According to r2SCAN, AuIn6Sn2 [P-62m] has a heat of formation of -0.04 eV/atom. At the r2SCAN+rVV10 level, C7H7BO3 [Cc] shows a heat of formation of -0.50 eV/atom. According to r2SCAN+rVV10, 2H-gallium phosphide has a heat of formation of -0.51 eV/atom. Experimentally, GaP (cubic, F-43m) has a formation enthalpy of -0.529 eV/atom. According to r2SCAN, Sr2Ga3Al5 [Ibam] has a heat of formation of -0.38 eV/atom. According to r2SCAN+rVV10, AgSc2Se4 [Fd-3m] has a heat of formation of -1.37 eV/atom. At the optPBE-vdW level, SnGe2Si2 [Imm2] shows a heat of formation of 0.09 eV/atom. At the r2SCAN+rVV10 level, Cs2KLuSb2 [Ibam] shows a heat of formation of -0.83 eV/atom. According to r2SCAN+SOC, PtPd2Ga [Fmmm] has a heat of formation of -0.48 eV/atom.